Within r²SCAN+rVV10, As1 Ba2 Li1 O1 [P2_1/m, no. 11] is found to have a main component Vzz of the EFG tensor at Li of 0.43 ×10²¹ V/m², a Li-site field-gradient asymmetry parameter of 0.78, a Li NQCC (absolute value) of 0.416 MHz, a maximum lithium nuclear quadrupole resonance (NQR) frequency of 0.228 MHz, a main component Vzz of the EFG tensor at As of -3.56 ×10²¹ V/m² and an As-site field-gradient asymmetry parameter of 0.82.

Within r²SCAN, Ag1 Ga1 Mg1 [Pmma, no. 51] is found to have a main component Vzz of the EFG tensor at Mg of 0.33 ×10²¹ V/m², a Mg-site field-gradient asymmetry parameter of 0.99, a Mg NQCC (absolute value) of 1.59 MHz, a maximum magnesium nuclear quadrupole resonance (NQR) frequency of 0.422 MHz, a main component Vzz of the EFG tensor at Ag of 5.58 ×10²¹ V/m² and an Ag-site field-gradient asymmetry parameter of 0.14.

Cl1 Cu1 S2 [P2_1/c, no. 14] was studied in r²SCAN+rVV10, where its main component Vzz of the EFG tensor at Cu equals 5.57 ×10²¹ V/m², its Cu-site field-gradient asymmetry parameter equals 0.48, its Cu NQCC (absolute value) equals 29.6 MHz, its maximum copper nuclear quadrupole resonance (NQR) frequency equals 15.4 MHz, its main component Vzz of the EFG tensor at Cl equals -8.30 ×10²¹ V/m² and its Cl-site field-gradient asymmetry parameter equals 0.77.

Be1 Cd3 O4 [Pmn2_1, no. 31] was studied in r²SCAN, where its main component Vzz of the EFG tensor at Be equals -0.064 ×10²¹ V/m², its Be-site field-gradient asymmetry parameter equals 0.25, its Be NQCC (absolute value) equals 0.082 MHz and its maximum beryllium nuclear quadrupole resonance (NQR) frequency equals 0.041 MHz.

Within r²SCAN, Au1 Pd6 Ti2 [C2/m, no. 12] is found to have a main component Vzz of the EFG tensor at Ti of -1.28 ×10²¹ V/m², a Ti-site field-gradient asymmetry parameter of 0.63, a Ti NQCC (absolute value) of 7.63 MHz and a maximum titanium nuclear quadrupole resonance (NQR) frequency of 1.57 MHz.

Ba10 F2 Mg1 Mn6 O24 [P1, no. 1] was studied in r²SCAN+U, where its main component Vzz of the EFG tensor at Mg equals -2.98 ×10²¹ V/m², its Mg-site field-gradient asymmetry parameter equals 0.57, its Mg NQCC (absolute value) equals 14.3 MHz and its maximum magnesium nuclear quadrupole resonance (NQR) frequency equals 4.07 MHz.

Cu1 La2 Sn2 [C2/m, no. 12] was studied in r²SCAN, where its main component Vzz of the EFG tensor at Cu equals 1.00 ×10²¹ V/m², its Cu-site field-gradient asymmetry parameter equals 0.36, its Cu NQCC (absolute value) equals 5.33 MHz and its maximum copper nuclear quadrupole resonance (NQR) frequency equals 2.72 MHz.

Within r²SCAN+rVV10, C8H12ClNO2 [Cc, no. 9] is found to have a main component Vzz of the EFG tensor at N of 3.09 ×10²¹ V/m², a N-site field-gradient asymmetry parameter of 0.19, a N NQCC (absolute value) of 1.53 MHz, a maximum nitrogen nuclear quadrupole resonance (NQR) frequency of 1.22 MHz, a main component Vzz of the EFG tensor at Cl of -3.19 ×10²¹ V/m² and a Cl-site field-gradient asymmetry parameter of 0.54.

Within r²SCAN+rVV10, ordered Ba3BiI0.5Br1.5 [C2/m, no. 12] is found to have a main component Vzz of the EFG tensor at Bi of 9.83 ×10²¹ V/m², a Bi-site field-gradient asymmetry parameter of 0.85, a Bi NQCC (absolute value) of 100 MHz, a maximum bismuth nuclear quadrupole resonance (NQR) frequency of 15.7 MHz, a main component Vzz of the EFG tensor at I of -5.77 ×10²¹ V/m² and an I-site field-gradient asymmetry parameter of 0.72.

Ag1 Pb1 Pr1 [P6_3mc, no. 186] was studied in r²SCAN, where its main component Vzz of the EFG tensor at Ag equals 2.77 ×10²¹ V/m², its Ag-site field-gradient asymmetry parameter equals 0.00, its main component Vzz of the EFG tensor at Pb equals 13.0 ×10²¹ V/m² and its Pb-site field-gradient asymmetry parameter equals 0.00.

B1 Fe1 Mn1 [P-1, no. 2] was studied in r²SCAN, where its main component Vzz of the EFG tensor at B equals 0.59 ×10²¹ V/m², its B-site field-gradient asymmetry parameter equals 0.09, its B NQCC (absolute value) equals 0.581 MHz and its maximum boron nuclear quadrupole resonance (NQR) frequency equals 0.291 MHz.

Within r²SCAN, CoPt4Cu [P4/mmm] is found to have a main component Vzz of the EFG tensor at Co of -6.10 ×10²¹ V/m², a Co-site field-gradient asymmetry parameter of 0.00, a Co NQCC (absolute value) of 62.0 MHz, a maximum cobalt nuclear quadrupole resonance (NQR) frequency of 13.3 MHz, a main component Vzz of the EFG tensor at Cu of -1.14 ×10²¹ V/m² and a Cu-site field-gradient asymmetry parameter of 0.00.